DFT results

Calculations on Li<sub>4</sub>SmEr<sub>3</sub>Se<sub>8</sub> (lithium samarium erbium selenide) (R-3m, #166) with r2SCAN shifted to the HSE06 gap yield a n(0) of 2.48, an ion-clamped dielectric constant of 6.13, an index of refraction at 589 nm of 2.65, a long-wavelength birefringence of 0.112, a birefringence at 589 nm of 0.154 and a photon energy at which the direct absorption coefficient reaches 1 μm⁻¹ of 3.45 eV.

With r2SCAN shifted to the HSE06 gap, we obtain for Ag<sub>2</sub>(NO<sub>3</sub>)Br (Pnma, #62) a n(0) of 1.98, an ion-clamped dielectric constant of 3.92, an index of refraction at 589 nm of 2.05, a long-wavelength birefringence of 0.130, a birefringence at 589 nm of 0.159 and an Abbe number (ν<sub>d</sub>) of 19.

With r2SCAN shifted to the HSE06 gap, we obtain for Mg<sub>2</sub>TiO<sub>4</sub> (magnesium titanium oxide) (Pbam, #55) a n(0) of 1.98, an ion-clamped dielectric constant of 3.90, an index of refraction at 589 nm of 2.03, a long-wavelength birefringence of 0.122, a birefringence at 589 nm of 0.139 and an Abbe number (ν<sub>d</sub>) of 28. As measured, Mg2TiO4 (cubic, Fd-3m) has a refractive index of 1.959 (at 589 nm).

With r2SCAN shifted to the HSE06 gap, we obtain for Y<sub>3</sub>CmS<sub>6</sub> (P2<sub>1</sub>/m, #11) a n(0) of 2.51, an ion-clamped dielectric constant of 6.30, an index of refraction at 589 nm of 2.69, a long-wavelength birefringence of 0.027, a birefringence at 589 nm of 0.033 and a photon energy at which the direct absorption coefficient reaches 1 μm⁻¹ of 2.55 eV.

Calculations on LiAsO<sub>3</sub> (C2/c, #15) with r2SCAN shifted to the HSE06 gap yield a n(0) of 1.72, an ion-clamped dielectric constant of 2.95, an index of refraction at 589 nm of 1.74, a long-wavelength birefringence of 0.055, a birefringence at 589 nm of 0.055 and an Abbe number (ν<sub>d</sub>) of 48.

With r2SCAN shifted to the HSE06 gap, we obtain for pyrochlore Eu<sub>2</sub>Sn<sub>2</sub>O<sub>7</sub> a n(0) of 1.98, an ion-clamped dielectric constant of 3.91, an index of refraction at 589 nm of 2.04, an Abbe number (ν<sub>d</sub>) of 18, a photon energy at which the direct absorption coefficient reaches 1 μm⁻¹ of 3.21 eV and a calculated onset energy in excess of the band gap E<sub>g</sub> of 0.15 eV.

Calculations on La(SeO<sub>3</sub>)F (P-1, #2) with r2SCAN shifted to the HSE06 gap yield a n(0) of 1.68, an ion-clamped dielectric constant of 2.83, an index of refraction at 589 nm of 1.71, a long-wavelength birefringence of 0.160, a birefringence at 589 nm of 0.172 and an Abbe number (ν<sub>d</sub>) of 43.

Calculations on LiCuMnO<sub>4</sub> (lithium copper manganese oxide) (Imma, #74) with r2SCAN+U shifted to the HSE06 gap yield a n(0) of 2.47, an ion-clamped dielectric constant of 6.12, an index of refraction at 589 nm of 2.77, a long-wavelength birefringence of 0.036, a birefringence at 589 nm of 0.037 and a photon energy at which the direct absorption coefficient reaches 1 μm⁻¹ of 2.34 eV.

With r2SCAN+rVV10 shifted to the HSE06 gap, we obtain for C<sub>8</sub>H<sub>20</sub>Cl<sub>3</sub>NPd (C2/m, #12) a n(0) of 1.66, an ion-clamped dielectric constant of 2.77, an index of refraction at 589 nm of 1.69, a long-wavelength birefringence of 0.149, a birefringence at 589 nm of 0.177 and an Abbe number (ν<sub>d</sub>) of 29.

Calculations on Ag<sub>2</sub>TiSiO<sub>5</sub> (P4/nmm, #129) with r2SCAN shifted to the HSE06 gap yield a n(0) of 1.99, an ion-clamped dielectric constant of 3.96, an index of refraction at 589 nm of 2.04, a long-wavelength birefringence of 0.127, a birefringence at 589 nm of 0.138 and an Abbe number (ν<sub>d</sub>) of 27.

With r2SCAN+rVV10 shifted to the HSE06 gap, we obtain for Rb2KGaSb2 (Ibam) a n(0) of 2.77, an ion-clamped dielectric constant of 7.65, an index of refraction at 589 nm of 3.23, a long-wavelength birefringence of 0.182, a birefringence at 589 nm of 0.494 and a photon energy at which the direct absorption coefficient reaches 1 μm⁻¹ of 1.46 eV.

With r2SCAN+rVV10 shifted to the HSE06 gap, we obtain for ordered Mg<sub>0.5</sub>Hg<sub>0.5</sub>Te (P3m1, #156) a n(0) of 2.79, an ion-clamped dielectric constant of 7.78, an index of refraction at 589 nm of 3.02, a long-wavelength birefringence of 0.101, a birefringence at 589 nm of 0.033 and a photon energy at which the direct absorption coefficient reaches 1 μm⁻¹ of 1.06 eV.